1. Li3Mg2Ni2IrO8 [Cmm2]: r2SCAN+U maximum on-site magnetic moment 1.62 μ_B, μ0M 0.00 T, E(lowest non-FM order) − E(FM) -77 meV per magnetic atom
2. Te2Se [P6_3mc], electrons in the conduction band: r2SCAN + SOC (remark: The undoped crystal's own electrons and holes change the coefficient by 10 μV/K or more up to 10¹⁹ per cm³ at 600 K and up to 10²⁰ at 900 K, and the second set's often at heavier doping and lower temperature too. Those values hang on the gap, and on giving electrons and holes the same relaxation time. r2SCAN usually makes a gap too narrow. HSE06 gives these bands a gap of 0.41 eV) Seebeck coefficient S at T = 600 K and doping concentration 1e+18 cm⁻³ -103 uV/K, Seebeck coefficient S at T = 600 K and doping concentration 1e+19 cm⁻³ -229 uV/K, Seebeck coefficient S at T = 600 K and doping concentration 1e+20 cm⁻³ -148 uV/K, Seebeck coefficient S at T = 600 K and doping concentration 1e+21 cm⁻³ -52 uV/K
3. C12H9ClN2O [P-1]: r2SCAN+rVV10 computed minimum vertical gap between the valence and conduction bands 2.83 eV
4. Sc6GeAs3S2 [C2/m]: DFT (r2SCAN) mean Sc Bader volume 11.0 Å³, mean Ge Bader volume 29.7 Å³, mean As Bader volume 29.3 Å³, mean S Bader volume 26.4 Å³